crystal, space group, method, remark, result
Sc3Ni6Al2, Im-3m, DFT (r2SCAN), -, total magnetic moment 0.00 μB per formula unit
Mg4NiO5, R-3m, r2SCAN+U, the magnetic order is undecided, total spin moment 2.0 μB/formula unit
Ba2AsF, Pnma, HSE06+D3, -, total spin moment 0.00 μB per formula unit
gupeiite (triiron silicide), -, DFT (PBEsol), -, magnetic moment 5.07 μB per formula unit
Th4C3N, "Pm-3m, no. 221", DFT (r2SCAN), -, total magnetic moment 0.00 μB per formula unit
K2PdBr4 (potassium tetrabromopalladate(II)), "P4/mmm, no. 123", r2SCAN+rVV10, -, net magnetic moment 0.00 μB/formula unit
Ni3Si, Pm-3m, DFT (r2SCAN), -, total spin moment 0.00 μB/formula unit
NbVO4, "C2/c, no. 15", r2SCAN+U, -, magnetic moment 0.00 μB/formula unit
YHf3N4, "Cmmm, no. 65", DFT (r2SCAN), -, total spin moment 0.00 μB/formula unit
Ni4Co3In3, "P2/m, no. 10", BLYP, another spin order may be lower, magnetic moment per formula unit 5.95 μB
Li9La2As5, "P63mc, no. 186", DFT (r2SCAN), -, total magnetic moment 0.00 μB/formula unit
Mn2NiAuBi2, "R3m, no. 160", WC, another spin order may be lower, total spin moment 8.97 μB per formula unit
GeSeS2, P212121, DFT (r2SCAN), -, magnetic moment 0.00 μB/formula unit
Mg2ZnAs2, P3m1, r2SCAN+rVV10, -, total spin moment per formula unit 0.00 μB
SrTb2S4, "Pnma, no. 62", r2SCAN+rVV10, 4f moments left out, total magnetic moment 0.00 μB per formula unit
TlLu6Sc5O18, "Pm, no. 6", hybrid DFT (HSE06), -, magnetic moment 0.00 μB per formula unit
ZrW2N4, P-31m, r2SCAN+rVV10, -, total magnetic moment per formula unit 0.00 μB
Ba2FeSnO6, "I4mm, no. 107", DFT (r2SCAN), -, magnetic moment 4.0 μB/formula unit
MnFeF4, "Cmmm, no. 65", LDA+U, another spin order may be lower, magnetic moment per formula unit 1.00 μB
V7(BO3)8, "P1, no. 1", r2SCAN+U, -, magnetic moment per formula unit 11.00 μB
B4TeSe3, "Pm, no. 6", HSE06+D3, -, net magnetic moment 0.00 μB per formula unit
Rb2LiSb, Cmcm, r2SCAN+rVV10, -, magnetic moment 0.00 μB/formula unit
MoTeO4, "Cmmm, no. 65", DFT (PBE), another spin order may be lower, total magnetic moment 2.00 μB per formula unit
Na3Se2S, "P-62m, no. 189", r2SCAN+rVV10, -, magnetic moment 0.00 μB/formula unit
Ca2ThMoO4(PO4)2, I41/amd, DFT (r2SCAN), -, magnetic moment 0.00 μB/formula unit
Rb3Ca2NpO6, C2/m, DFT (r2SCAN), -, net magnetic moment 2.00 μB per formula unit
BaTa2O6 (barium metatantalate), "P4/mmm, no. 123", DFT (r2SCAN), -, total magnetic moment 0.00 μB per formula unit
PbGe3Se4, "Pm, no. 6", rev-vdW-DF2, -, net magnetic moment 0.00 μB/formula unit
MoCuSi2, "C2/m, no. 12", DFT (r2SCAN), -, magnetic moment 0.00 μB/formula unit
Cu2Nb8O21, C2/m, DFT (r2SCAN), -, total spin moment 0.00 μB per formula unit
1T-tantalum ditelluride, "P-3m1, no. 164", rev-vdW-DF2, -, magnetic moment 0.00 μB/formula unit
CaRu2O6, "P-31m, no. 162", r2SCAN+rVV10, -, magnetic moment 0.00 μB per formula unit